Simulation summary

HfCdZn4 intermetallic (#216), without spin polarization by r²SCAN => bulk modulus B 101 GPa